{"formula": "half-Heusler ZrNiSn", "sg": "F-43m", "case": "on the r2SCAN structure", "xc": "r2SCAN with independent particles and HSE06's gap, where absorption reaches 1 per μm", "remark": "by direct transitions alone, 0.66 eV above the indirect gap", "calculated optical gap [eV]": 1.24, "experiment": "band gap = 0.66 eV (half-Heusler, single crystal, ARPES)"}
{"formula": "wulfenite (lead molybdate)", "case": "on the r2SCAN structure", "xc": "G0W0 and the Bethe-Salpeter equation, for the lowest exciton, which may be dark or indirect", "remark": "estimated for the indirect exciton, with the direct one at 4.02 eV", "calculated optical gap [eV]": 3.91}
{"formula": "AlSb", "sg": "F-43m", "case": "on the r2SCAN+rVV10 structure", "xc": "r2SCAN with spin-orbit coupling, by independent particles and with the shift to HSE06's gap, where absorption reaches 1 per μm", "remark": "by direct transitions alone, 0.68 eV above the indirect gap", "calculated optical gap [eV]": 2.23, "experiment": "band gap = 1.6 eV (zincblende, 0 K)"}